According to DFT (r2SCAN), BaMg3In3 in Pmmn has a shortest Mg–In bond length of 2.94 Å and a shortest Ba–In bond length of 3.68 Å.
According to r2SCAN+rVV10, La3BiO in Pm-3m has a shortest La–O bond length of 2.52 Å and a shortest La–Bi bond length of 3.57 Å.
According to DFT (r2SCAN), Hf3CPN in P-3m1 has a shortest Hf–C bond length of 2.27 Å, a shortest Hf–N bond length of 2.30 Å and a shortest Hf–P bond length of 2.58 Å.
According to DFT (r2SCAN), MgIr in Pm-3m has a shortest Mg–Ir bond length of 2.68 Å.
According to DFT (r2SCAN), ScMnRh6 in P4/mmm has a closest Rh–Rh contact distance of 2.66 Å, a shortest Mn–Rh bond length of 2.69 Å and a shortest Sc–Rh bond length of 2.73 Å.
According to DFT (r2SCAN), NaSrNb2O6F in I-4m2 has a shortest Nb–O bond length of 1.77 Å, a shortest Na–O bond length of 2.32 Å, a shortest Nb–F bond length of 2.40 Å and a shortest Sr–O bond length of 2.69 Å.
According to DFT (r2SCAN), SrAu4Zn6 in P-6m2 has a shortest Au–Zn bond length of 2.59 Å and a shortest Sr–Au bond length of 3.31 Å.
According to DFT (r2SCAN), Sc6Co5 in Immm has a shortest Sc–Co bond length of 2.66 Å.
According to DFT (r2SCAN), VNi6Pt2 in C2/m has a closest Ni–Ni contact distance of 2.43 Å and a shortest V–Pt bond length of 2.54 Å.
At the r2SCAN+rVV10 level, BaSe2 in C2/m shows a closest Se–Se contact distance of 2.44 Å and a shortest Ba–Se bond length of 3.27 Å.
At the r2SCAN+U level, Fe3OF5 in P1 shows a shortest Fe–O bond length of 1.83 Å and a shortest Fe–F bond length of 1.98 Å.
According to DFT (r2SCAN), MgMnS2 in R3m has a shortest Mn–S bond length of 2.42 Å and a shortest Mg–S bond length of 2.43 Å.